| crystal | symmetry | system | functional | result | measured |
|---|---|---|---|---|---|
| orthorhombic Cu4Y3Ba | Pmmm | element: Ba | a learned potential, harmonic, on a structure that the potential relaxed and DFT didn't | ratio of the lowest phonon gap's upper edge to its lower (1 if there is no gap) by a learned potential 1.1; zero-point energy by a learned potential 21.8 meV per atom; vibrational entropy at 298 K by a learned potential 340.8 J/(mol K); mean frequency of Ba's vibrations by a learned potential 59 cm⁻¹; root-mean-square displacement of Ba along one axis at 298 K by a learned potential 0.171 Å | - |
| monoclinic BaAs2 | Pc | - | a learned potential, harmonic, on a structure that the potential relaxed and DFT didn't | ratio of the lowest phonon gap's upper edge to its lower (1 if there is no gap) by a learned potential 1.24; zero-point energy by a learned potential 22.4 meV per atom; vibrational entropy at 298 K by a learned potential 127.8 J/(mol K) | - |
| monoclinic ScMnMgO4 | P2/m | - | PET-OMat, harmonic, on a structure that the potential relaxed and DFT didn't | ratio of the lowest phonon gap's upper edge to its lower (1 if there is no gap) by a learned potential 1; zero-point energy by a learned potential 66.5 meV per atom; vibrational entropy at 298 K by a learned potential 123.9 J/(mol K) | - |
| monoclinic BaNaO3 | C2/m | - | a learned potential, harmonic, on a structure that the potential relaxed and DFT didn't | ratio of the lowest phonon gap's upper edge to its lower (1 if there is no gap) by a learned potential 2.21; zero-point energy by a learned potential 48.7 meV per atom; vibrational entropy at 298 K by a learned potential 136.0 J/(mol K) | - |
| Al8Hf3N12 | P31m | - | a learned potential, harmonic, on a structure that the potential relaxed and DFT didn't | ratio of the lowest phonon gap's upper edge to its lower (1 if there is no gap) by a learned potential 1; zero-point energy by a learned potential 87.4 meV per atom; vibrational entropy at 298 K by a learned potential 313 J/(mol K) | - |
| monoclinic Sr2CoB2O6 | C2/m | - | a learned potential, harmonic, on a structure that the potential relaxed and DFT didn't | ratio of the lowest phonon gap's upper edge to its lower (1 if there is no gap) by a learned potential 1.4; zero-point energy by a learned potential 86.9 meV per atom; vibrational entropy at 298 K by a learned potential 201 J/(mol K) | - |
| orthorhombic bismuth sesquioxide (Bi2O3) | P212121 | - | a learned potential, harmonic, on a structure that the potential relaxed and DFT didn't | ratio of the lowest phonon gap's upper edge to its lower (1 if there is no gap) by a learned potential 1.05; zero-point energy by a learned potential 43.6 meV per atom; vibrational entropy at 298 K by a learned potential 152.0 J/(mol K) | Bi2O3 (monoclinic, P21/c): standard entropy = 151.5 J/(mol K) (298 K) |
| MoAl4C3 | R-3m | - | PET-MAD, harmonic, on a structure that the potential relaxed and DFT didn't | ratio of the lowest phonon gap's upper edge to its lower (1 if there is no gap) by a learned potential 1.07; zero-point energy by a learned potential 77.9 meV per atom; vibrational entropy at 298 K by a learned potential 130.4 J/(mol K) | - |
| Sr4SiSe2 | I-42d | - | PET-MAD, harmonic, on a structure that the potential relaxed and DFT didn't | ratio of the lowest phonon gap's upper edge to its lower (1 if there is no gap) by a learned potential 1.07; zero-point energy by a learned potential 22.0 meV per atom; vibrational entropy at 298 K by a learned potential 294.0 J/(mol K) | - |
| orthorhombic GaAgAu2 | Pmc21 | - | PET-MAD, harmonic, on a structure that the potential relaxed and DFT didn't | ratio of the lowest phonon gap's upper edge to its lower (1 if there is no gap) by a learned potential 1; zero-point energy by a learned potential 18.9 meV per atom; vibrational entropy at 298 K by a learned potential 183.2 J/(mol K) | - |
| orthorhombic WV2 | Fmmm | - | a learned potential, harmonic, on a structure that the potential relaxed and DFT didn't | ratio of the lowest phonon gap's upper edge to its lower (1 if there is no gap) by a learned potential 1; zero-point energy by a learned potential 36.8 meV per atom; vibrational entropy at 298 K by a learned potential 85.2 J/(mol K) | - |
| triclinic KH2S3 | P1 | - | a learned potential, harmonic, on a structure that the potential relaxed and DFT didn't | ratio of the lowest phonon gap's upper edge to its lower (1 if there is no gap) by a learned potential 1.04; zero-point energy by a learned potential 94.5 meV per atom; vibrational entropy at 298 K by a learned potential 181.8 J/(mol K) | - |